crystal, symmetry, system, functional, remark, result
zinc-blende Sn0.5Si0.5, -, -, DFT-r2SCAN, -, magnetic moment 0.00 μB per atom
FrTbO2, "P63/mmc, #194", -, r2SCAN shifted to the HSE06 gap, -, refractive index at long wavelengths 1.98; electronic permittivity 3.92; refractive index at 589 nm 2.02; birefringence at long wavelengths 0.071; birefringence at 589 nm 0.071; Abbe number 35
Pb6SnS3Se4, "Cm, #8", -, MACE-MPA-0 (machine-learned potential), -, formation energy -0.54 eV per atom
Cu2HgSiS4(010) [Pmn21] on SnS2(0001) [P-3m1], -, -, r2SCAN+rVV10 with HSE06 band edges, -, valence offset (film less substrate) 1.33 eV; conduction offset (film less substrate) 0.692 eV
TbRh3Be2, "P6/mmm, #191", -, "r2SCAN, with independent particles", -, film's extinction coefficient k at 248 nm 2.13; film's refractive index n at 248 nm 1.83
ordered Mg0.75Zn0.25Se, "P-43m, #215", -, r2SCAN+rVV10, without LO-TO splitting, highest zone-center phonon 313 cm⁻¹
CaClI, "C2/m, #12", +3% uniaxial strain along [001], HSE06+D3, -, theoretical band gap 5.35 eV
Ru2CuZn, "P4mm, #99", -, DFT-r2SCAN, -, mean Bader basin volume (Ru) 14.4 Å³; mean Bader basin volume (Cu) 11.8 Å³; mean Bader basin volume (Zn) 11.6 Å³
HfTaRe2, "Fm-3m, #225", -, DFT-r2SCAN, -, shear modulus 119 GPa; Young's modulus 310 GPa
CrFe8, "I4/mmm, #139", -, DFT-r2SCAN, -, mean Bader charge (Cr) 0.46 e; mean Bader charge (Fe) -0.06 e
BaCa2Cd6P6, "P-31m, #162", -, DFT-r2SCAN, -, formation energy -0.71 eV per atom
Ni2PdSn, "Cmcm, #63", -, DFT-HSE06, doubtful: it includes the strain energy of another functional's geometry, formation energy -0.29 eV per atom